First-principles data

Task: estimate the PET-OMAD-S (machine-learned potential) result for ordered SrSn2Sb1.5As0.5 (#8).
Answer: aggregate shear-wave velocity VS 2.070 km/s and elastic-constant Debye temperature TD 218.8 K